Ca4IrPd in C2/c, monoclinic by DFT (r2SCAN) => DOS(EF) (with SOC) 0.41 per eV per atom
MgPd2Ag in F-43m, cubic by MACE-MPA-0 (machine-learned potential) (remark: without LO-TO splitting) => highest Γ-point phonon frequency 221 cm⁻¹
GdPtSbO6 in P312, trigonal by DFT (r2SCAN) => B0 161 GPa
hexagonal Ni3Sn, [1-100] axis strained uniaxially by +1.2% by DFT (r2SCAN) => N(E) within ~0.2 eV of EF 0.575 states/eV per atom, elastic strain energy 1.241 meV atom⁻¹, axial stress under uniaxial loading (tensile positive) 2.603 GPa
Na2Sr3NpO6 in C2/m by DFT (r2SCAN) => Np–O nearest-neighbor distance 2.28 Å, Sr–O nearest-neighbor distance 2.46 Å, Na–O nearest-neighbor distance 2.54 Å
ScRuP in P-62m, hexagonal, hole carriers by HSE06 + SOC => Seebeck coefficient (1e+18 cm⁻³ doping, 600 K) -4 μV K⁻¹, Seebeck coefficient (1e+19 cm⁻³ doping, 600 K) -4 μV K⁻¹, Seebeck coefficient (1e+20 cm⁻³ doping, 600 K) -4 μV K⁻¹, Seebeck coefficient (1e+21 cm⁻³ doping, 600 K) -5 μV K⁻¹
ZrSnTe4 in Cmc21, orthorhombic, (041) surface plane by r2SCAN+rVV10 => γ_surf 0.2 J/m2
Ba2Ge in Fm-3m, cubic by r2SCAN shifted to the HSE06 gap => coefficient of direct absorption for 589 nm light 42 per μm, ideal solar conversion efficiency of a 0.5 micron thick PV cell without phonon-assisted absorption 7.3 %
Cu2ZnF8 in P21/c, monoclinic by DFT (r2SCAN) => electric field gradient (EFG) Vzz at copper nuclei -25.8 ×10²¹ V/m², ηQ(Cu) 0.04, magnitude of the Cu quadrupole coupling constant 137 MHz, highest zero-field quadrupole resonance frequency of the Cu nuclei 68.5 MHz, electric field gradient (EFG) Vzz at zinc nuclei -1.94 ×10²¹ V/m², ηQ(Zn) 0.85
Sc4MnRh5 in P4/mmm, tetragonal by DFT (r2SCAN) => mean imaginary part of the interband dielectric function from 800 to 2500 nm 49
SrHfO3 in C2/m, monoclinic by DFT (r2SCAN) => wavenumber of the lowest-lying optical phonon at the Brillouin zone centre (negative if imaginary) 93.25 cm⁻¹, mean κ_lat (T = 300 K) 6.850 W/mK, directionally averaged lattice thermal conductivity at 300 K without isotope scattering 6.866 W/mK; vs expt.: SrHfO3 (orthorhombic perovskite, Pnma): thermal conductivity = 4.54 W/(m K) (ceramic, 298 K, 91% dense, laser flash)
Sc3FeC3 in Cmcm, orthorhombic by DFT (r2SCAN) => DOS at the Fermi level 0.38 per eV per atom